HSE06 gives Ni1 Si3 Zr1 (P2/m) a conventional cell volume (10 atoms) of 148.1 Å³.
r²SCAN gives epsilon-HfH2 (I4/mmm) a conventional cell volume (Z = 2) of 51.69 Å³.
mBEEF predicts that Ba2 Mg3 Si1 (R-3m) has a conventional cell volume (hexagonal axes) of 530.7 Å³, a number of atoms in the cell of 18 and a volume per atom of 29.49 Å³.
r2SCANh gives Mo1 O32 Sn11 Ti4 (Fmmm) a conventional cell volume (192 atoms) of 2212 Å³.
PET-OMat-S (machine-learned potential) gives Au1 Cu1 Hf2 Sc4 (Pmmm) a conventional cell volume (Z = 1) of 166.6 Å³.
MACE-MPA-0 (machine-learned potential) predicts that Ag2 S1 Se2 Te1 Y2 (Cm) has a conventional cell volume of 407.4 Å³ and a number of formula units Z of 2.
PBEsol predicts that Mo1 Nb2 O10 W1 (P-4m2) has a conventional cell volume of 195.4 Å³ and a number of atoms in the cell of 14.
r²SCAN gives C4 Mo1 Si1 W2 (P3m1) a conventional cell volume of 96.96 Å³ and a number of formula units Z of 1.